Q: What does HSEsol give for Na2KAsS4 (I-42m)?
A: The conventional cell volume (16 atoms) is 407.0 Å³ and the volume per atom is 25.44 Å³.

Q: What does r2SCAN give for Hf2S (P63/mmc)?
A: The unit cell volume (Z = 2) is 116.3 Å³.

Task: estimate the rev-vdW-DF2 result for Ni2Pb3Se5 (Cmmm).
Answer: conventional cell volume 480.8 Å³ and number of formula units Z 2

Task: estimate the PBEsol result for MoPt3 (P63/mmc).
Answer: cell volume 120.0 Å³, number of formula units Z 2 and volume per atom 15.00 Å³

Task: estimate the PET-OMAD-S (machine-learned potential) result for BiSb3S2Te4 (Cm).
Answer: cell volume 589.9 Å³, number of formula units Z 2 and volume per atom 29.50 Å³

Task: estimate the LDA result for Cd2HgSeTe2 (I-4m2).
Answer: cell volume V (12 atoms) 370.5 Å³

Task: estimate the SCAN result for InLa2Ge (P4/mmm).
Answer: volume of the unit cell (4 atoms) 112.3 Å³

Q: What does r2SCAN give for GaAlNBi (P3m1)?
A: The unit cell volume is 80.61 Å³ and the number of formula units Z is 1.

Task: estimate the PBE result for In2O (Pn-3m).
Answer: unit cell volume (6 atoms) 134.4 Å³

Task: estimate the PET-OMAD-S (machine-learned potential) result for Cd2BaCs2S4 (C2/m).
Answer: cell volume 558.7 Å³, number of atoms in the cell 18 and volume per atom 31.04 Å³

Task: estimate the r²SCAN+rVV10 result for Sr2RaCl6 (Immm).
Answer: cell volume 544.1 Å³ and number of atoms in the cell 18

Task: estimate the r2SCAN result for InGaSe5 (Cc).
Answer: volume of the conventional unit cell 787.9 Å³ and number of atoms in the cell 28

Q: What does PBEsol give for GaIrCaBa (R3m)?
A: The unit cell volume (hexagonal axes, 12 atoms) is 375.7 Å³.

Q: What does r2SCAN give for ScBO3 (Cmcm)?
A: The cell volume is 569.4 Å³ and the number of atoms in the cell is 60.

Q: What does PBEsol give for Bi3La4Sb (Pm-3m)?
A: The volume of the conventional unit cell is 278.0 Å³ and the number of formula units Z is 1.

Q: What does PBEsol give for Pt2Li2As (Immm)?
A: The conventional cell volume is 163.4 Å³ and the number of formula units Z is 2.

Q: What does r2SCAN give for Ti2B2N (P-6m2)?
A: The cell volume V is 89.20 Å³ and the number of formula units Z is 2.

Task: estimate the r2SCAN result for Zn3MgSeTe3 (Amm2).
Answer: cell volume (16 atoms) 453.2 Å³

Q: What does r2SCAN give for AlCrTi (Imma)?
A: The volume of the conventional unit cell is 189.2 Å³ and the number of atoms in the cell is 12.

Q: What does PET-OMat-S+D3(BJ) (machine-learned potential) give for Sn2TiS6 (C2/m)?
A: The unit cell volume is 383.1 Å³ and the number of formula units Z is 2.

Task: estimate the PBEsol result for Al4Mg2Sr3 (C2/m).
Answer: cell volume (Z = 2) 492.9 Å³

Q: What does r2SCAN give for Fe3N (C2221)?
A: The unit cell volume is 167.5 Å³ and the number of formula units Z is 4.

Task: estimate the PBEsol result for C15 LaNi2 (Fd-3m).
Answer: cell volume V (24 atoms) 378.5 Å³ and volume per atom 15.77 Å³

Task: estimate the revTPSS result for Ir5La (P6/mmm).
Answer: volume of the conventional unit cell (Z = 1) 105.1 Å³ and volume per atom 17.52 Å³

Q: What does r2SCAN give for Be4B6O13 (I-43m)?
A: The cell volume V (Z = 2) is 339.0 Å³.

Q: What does SG4 give for AlInO2 (I4mm)?
A: The conventional cell volume (8 atoms) is 119.9 Å³ and the volume per atom is 14.98 Å³.

Task: estimate the PBEsol result for CuLaO3 (Pbcm).
Answer: cell volume (20 atoms) 272.4 Å³

Q: What does optB86b-vdW give for laitakarite (Bi4Se2S)?
A: The cell volume V (hexagonal axes, Z = 3) is 623.3 Å³ and the volume per atom is 29.68 Å³.

Q: What does r2SCAN give for Ga2AlIn2P4As (Cm)?
A: The volume of the conventional unit cell is 456.6 Å³ and the number of atoms in the cell is 20.

Task: estimate the LDA result for ordered InAs0.5Sb0.5 (P-4m2).
Answer: unit-cell volume (4 atoms) 120.8 Å³

Q: What does PBEsol give for Al3AgY3Si2 (P-62m)?
A: The unit-cell volume (Z = 1) is 174.6 Å³.

Task: estimate the MACE-MPA-0 (machine-learned potential) result for FeNiB2 (P21/c).
Answer: unit-cell volume 127.1 Å³ and number of formula units Z 4